DFT results

Q: What does r2SCAN shifted to the HSE06 gap give for L-LiTa3O8?
A: The direct absorption edge (α = 1 μm⁻¹) is 5.40 eV, the calculated onset energy in excess of the band gap E_g is 0.15 eV, the direct absorption edge (α = 10 μm⁻¹) is 5.52 eV, the α at 589 nm (direct transitions only) is 0.00 per μm and the maximum theoretical PV efficiency for a 0.5-micrometer-thick absorber (direct absorption only) is 0.0 %.

Task: estimate the r2SCAN shifted to the HSE06 gap result for Ba2CePoO6 [R-3, rhombohedral].
Answer: direct absorption edge (α = 1 μm⁻¹) 3.28 eV, calculated onset energy in excess of the band gap E_g 0.48 eV, direct absorption edge (α = 10 μm⁻¹) 3.55 eV, α at 589 nm (direct transitions only) 0.00 per μm and maximum theoretical PV efficiency for a 0.5-micrometer-thick absorber (direct absorption only) 2.4 %

Q: What does r2SCAN shifted to the HSE06 gap give for InSb4F13 [I-4, tetragonal]?
A: The direct absorption edge (α = 1 μm⁻¹) is 5.06 eV, the calculated onset energy in excess of the band gap E_g is 0.16 eV, the direct absorption edge (α = 10 μm⁻¹) is 5.12 eV, the α at 589 nm (direct transitions only) is 0.00 per μm and the maximum theoretical PV efficiency for a 0.5-micrometer-thick absorber (direct absorption only) is 0.0 %.

Q: What does r2SCAN shifted to the HSE06 gap give for SrCa3(CO3)4 [R32, rhombohedral]?
A: The direct absorption edge (α = 1 μm⁻¹) is 7.24 eV, the calculated onset energy in excess of the band gap E_g is 0.39 eV, the direct absorption edge (α = 10 μm⁻¹) is 7.47 eV, the α at 589 nm (direct transitions only) is 0.00 per μm and the maximum theoretical PV efficiency for a 0.5-micrometer-thick absorber (direct absorption only) is 0.0 %.

Q: What does r2SCAN shifted to the HSE06 gap give for Nd3TaO7 [C222_1, orthorhombic] (remark: 4f levels left out)?
A: The direct absorption edge (α = 1 μm⁻¹) is 5.50 eV, the calculated onset energy in excess of the band gap E_g is 0.36 eV, the direct absorption edge (α = 10 μm⁻¹) is 5.89 eV, the α at 589 nm (direct transitions only) is 0.00 per μm and the maximum theoretical PV efficiency for a 0.5-micrometer-thick absorber (direct absorption only) is 0.0 %.

Task: estimate the r2SCAN shifted to the HSE06 gap result for Ra3Y2Cu2PtO10 [C2/m, monoclinic].
Answer: direct absorption edge (α = 1 μm⁻¹) 3.41 eV, calculated onset energy in excess of the band gap E_g 0.08 eV, direct absorption edge (α = 10 μm⁻¹) 3.46 eV, α at 589 nm (direct transitions only) 0.00 per μm and maximum theoretical PV efficiency for a 0.5-micrometer-thick absorber (direct absorption only) 1.5 %

Task: estimate the r2SCAN shifted to the HSE06 gap result for AgCrO3F [C2/m, monoclinic].
Answer: direct absorption edge (α = 1 μm⁻¹) 2.86 eV, calculated onset energy in excess of the band gap E_g 0.08 eV, direct absorption edge (α = 10 μm⁻¹) 3.25 eV, α at 589 nm (direct transitions only) 0.00 per μm and maximum theoretical PV efficiency for a 0.5-micrometer-thick absorber (direct absorption only) 5.9 %

Q: What does r2SCAN+U+rVV10 shifted to the HSE06 gap give for TlMnFeCl5 [P-1]?
A: The direct absorption edge (α = 1 μm⁻¹) is 3.73 eV, the calculated onset energy in excess of the band gap E_g is 0.25 eV, the direct absorption edge (α = 10 μm⁻¹) is 5.28 eV, the α at 589 nm (direct transitions only) is 0.00 per μm and the maximum theoretical PV efficiency for a 0.5-micrometer-thick absorber (direct absorption only) is 0.5 %.

Task: estimate the r2SCAN shifted to the HSE06 gap result for Er(SeO3)Cl [Pnma] (remark: 4f levels left out).
Answer: direct absorption edge (α = 1 μm⁻¹) 6.10 eV, calculated onset energy in excess of the band gap E_g 0.08 eV, direct absorption edge (α = 10 μm⁻¹) 6.14 eV, α at 589 nm (direct transitions only) 0.00 per μm and maximum theoretical PV efficiency for a 0.5-micrometer-thick absorber (direct absorption only) 0.0 %

Task: estimate the r2SCAN shifted to the HSE06 gap result for Sr2LaF7 [R3m].
Answer: direct absorption edge (α = 1 μm⁻¹) 7.96 eV, calculated onset energy in excess of the band gap E_g 0.06 eV, direct absorption edge (α = 10 μm⁻¹) 9.07 eV, α at 589 nm (direct transitions only) 0.00 per μm and maximum theoretical PV efficiency for a 0.5-micrometer-thick absorber (direct absorption only) 0.0 %

Task: estimate the r2SCAN+U shifted to the HSE06 gap result for CeAsO3 [P2_1/m, monoclinic].
Answer: direct absorption edge (α = 1 μm⁻¹) 3.67 eV, calculated onset energy in excess of the band gap E_g 0.14 eV, direct absorption edge (α = 10 μm⁻¹) 5.43 eV, α at 589 nm (direct transitions only) 0.00 per μm and maximum theoretical PV efficiency for a 0.5-micrometer-thick absorber (direct absorption only) 0.5 %

Q: What does r2SCAN+rVV10 shifted to the HSE06 gap give for C9H10AsNO4 [P-1, triclinic]?
A: The direct absorption edge (α = 1 μm⁻¹) is 3.99 eV, the calculated onset energy in excess of the band gap E_g is 0.01 eV, the direct absorption edge (α = 10 μm⁻¹) is 3.99 eV, the α at 589 nm (direct transitions only) is 0.00 per μm and the maximum theoretical PV efficiency for a 0.5-micrometer-thick absorber (direct absorption only) is 0.0 %.

Task: estimate the r2SCAN shifted to the HSE06 gap result for K3DyHo2O6 [C2/m, monoclinic] (remark: 4f levels left out).
Answer: direct absorption edge (α = 1 μm⁻¹) 5.76 eV, calculated onset energy in excess of the band gap E_g 0.19 eV, direct absorption edge (α = 10 μm⁻¹) 5.89 eV, α at 589 nm (direct transitions only) 0.00 per μm and maximum theoretical PV efficiency for a 0.5-micrometer-thick absorber (direct absorption only) 0.0 %

Task: estimate the r2SCAN+U shifted to the HSE06 gap result for TlTiF4 [C2/c, monoclinic].
Answer: direct absorption edge (α = 1 μm⁻¹) 3.88 eV, calculated onset energy in excess of the band gap E_g 0.69 eV, direct absorption edge (α = 10 μm⁻¹) 6.02 eV, α at 589 nm (direct transitions only) 0.00 per μm and maximum theoretical PV efficiency for a 0.5-micrometer-thick absorber (direct absorption only) 0.4 %

Task: estimate the r2SCAN shifted to the HSE06 gap with spin–orbit coupling result for PbN2Br2 [C2/m, monoclinic].
Answer: direct absorption edge (α = 1 μm⁻¹) 3.42 eV, calculated onset energy in excess of the band gap E_g 0.33 eV, direct absorption edge (α = 10 μm⁻¹) 3.64 eV, α at 589 nm (direct transitions only) 0.00 per μm and maximum theoretical PV efficiency for a 0.5-micrometer-thick absorber (direct absorption only) 1.4 %

Task: estimate the r2SCAN+U+rVV10 shifted to the HSE06 gap result for TlSrMnBr5 [C2/c, monoclinic].
Answer: direct absorption edge (α = 1 μm⁻¹) 4.99 eV, calculated onset energy in excess of the band gap E_g 0.05 eV, direct absorption edge (α = 10 μm⁻¹) 5.24 eV, α at 589 nm (direct transitions only) 0.00 per μm and maximum theoretical PV efficiency for a 0.5-micrometer-thick absorber (direct absorption only) 0.0 %